crystal & symmetry & method & result \\
\hline
Zr2Sn & P4/nmm & r2SCAN meta-GGA & conventional cell volume 138.1 Å³; number of atoms in the cell 6 \\
CrMoO₄ & P-42₁m, #113 & r2SCAN meta-GGA & unit-cell volume 126.7 Å³; number of formula units Z 2 \\